DFT results

| compound | symmetry | case | functional | result |
|---|---|---|---|---|
| PtN2O2 | R-3m | at 3 GPa | rev-vdW-DF2 | lowest Γ-point phonon frequency excluding acoustic modes (imaginary reported as negative) 99.19 1/cm |
| Ca2MgRh3As4 | P-4m2 | - | r2SCAN | nearest-neighbour Rh–As distance 2.44 Å; nearest-neighbour Mg–As distance 2.62 Å; nearest-neighbour Ca–As distance 3.24 Å |
| Hg2(CN2)Cl2 | P21/c | - | r²SCAN shifted to the HSE06 gap | refractive index extrapolated to infinite wavelength 2.03; ε_∞ 4.13; refractive index at 589 nm 2.10; optical birefringence (λ → ∞) 0.244; birefringence at 589 nm 0.273; ν_d 20 |
| Hf3GaCN | P-3m1 | - | r2SCAN | bare intraband plasma frequency ħω_p 3.24 eV; minimum unscreened ħω_p over polarizations 1.93 eV; lowest-energy plasmon 17.99 eV; solar absorptance of an opaque sample 44 %; daylight transmittance of a 10 nm film 22 %; width of the photon-energy range with hyperbolic dispersion 0.00 eV |